First-principles data

When Pd₄Co₃ [No. 12] is calculated with r²SCAN, the ΔE_hull is 56 meV/atom, the energy of cohesion is 4.33 eV atom⁻¹, the DOS(EF) is 0.68 per eV per atom, the γ_band is 11.27 mJ/(mol K²) and the D_calc is 10.57 g/cc.
We ran r²SCAN on ZnHf₂C [No. 160] and found that its ΔE_hull is 131 meV/atom, its energy of cohesion is 6.03 eV atom⁻¹, its DOS(EF) is 0.68 per eV per atom, its γ_band is 6.36 mJ/(mol K²), its D_calc is 11.03 g/cc and its formation energy per atom including spin-orbit coupling is -0.578 eV atom⁻¹.
When Ta₂Ti [No. 136] is calculated with r²SCAN, the ΔE_hull is 49 meV/atom, the energy of cohesion is 6.82 eV atom⁻¹, the DOS(EF) is 1.06 per eV per atom, the γ_band is 7.53 mJ/(mol K²), the D_calc is 12.8 g/cc and the formation energy per atom including spin-orbit coupling is 0.037 eV atom⁻¹.
We ran r²SCAN on Ag₂Zr₃ [No. 139] and found that its ΔE_hull is 62 meV/atom, its energy of cohesion is 4.61 eV atom⁻¹, its DOS(EF) is 0.68 per eV per atom, its γ_band is 8.05 mJ/(mol K²) and its D_calc is 7.83 g/cc.